{"formula": "AlGa4Cu3Y2", "sg": "#115", "xc": "r2SCAN meta-GGA", "perceptual lightness L*": 77, "CIELAB a* (+ red, − green)": -1, "CIE b*": 3, "C*_ab": 3}